Computed values

crystal & space group & case & method & remark & result \\
\hline
amorphous Sn$_{5}$Se$_{95}$ (at.%) & - & - & r2SCAN+rVV10 & a learned potential made the glass; its conductivities tend to be high & Cahill-Pohl minimum thermal conductivity at 300 K 0.23 W/m-K; Cahill–Pohl κ$_{min}$ in the high-temperature limit 0.23 W/m-K; longitudinal sound velocity 2.01 km/s; shear sound velocity 1.05 km/s \\
Ra$_{3}$Nb$_{2}$VO$_{9}$ & P-3m1 & - & r2SCAN+U & - & in-plane (ab) hole effective mass 1.7 m₀; m*$_{h}$,∥c 35 m₀ \\
P-6c2 BaTiSi3O9(0001) on Fm-3m PbS(110) & - & - & r2SCAN+rVV10 with HSE06 band edges & - & valence band discontinuity ΔE$_{v}$ (positive if higher in the film) -3.34 eV; conduction band discontinuity ΔE$_{c}$ (positive if higher in the film) 1.28 eV \\
L10 NbIr & - & lithium substituting for iridium (Li$_{\mathrm{Ir}}$), 1 in 16 & PET-OMat-S (machine-learned potential) & - & substitution energy E$_{sub}$ 1.5 eV \\